Q: What does r²SCAN+rVV10 give for monoclinic RhVS<sub>4</sub> in P2<sub>1</sub>/c, #14?
A: The volume of the conventional unit cell is 419.3 Å³ and the number of formula units Z is 4.

Task: estimate the r²SCAN+U result for CrSnAsO6 in P-31c.
Answer: unit cell volume (18 atoms) 183.8 Å³

Task: estimate the SCAN result for trigonal YAlN<sub>2</sub> in P3m1, #156.
Answer: cell volume 56.75 Å³ and number of formula units Z 1

Q: What does r²SCAN+U give for LiNbO3-type ZnTiO<sub>3</sub> in R3c, #161?
A: The volume of the conventional unit cell (hexagonal axes) is 308.1 Å³ and the number of atoms in the cell is 30.

Task: estimate the GGA-PBEsol result for tetragonal ZrTa<sub>2</sub>Nb<sub>5</sub> in I4/mmm, #139.
Answer: unit cell volume 287.8 Å³ and number of formula units Z 2

Q: What does GGA-PBEsol give for orthorhombic Zr<sub>2</sub>CoPt in Pmc2<sub>1</sub>, #26?
A: The unit cell volume (Z = 2) is 138.3 Å³.

Task: estimate the r²SCAN result for hexagonal Ni<sub>5</sub>P<sub>4</sub> in P6<sub>3</sub>mc, #186.
Answer: unit cell volume (Z = 4) 429.1 Å³

Task: estimate the r²SCAN result for orthorhombic InBr<sub>3</sub> in Fddd, #70.
Answer: conventional cell volume (Z = 16) 2086 Å³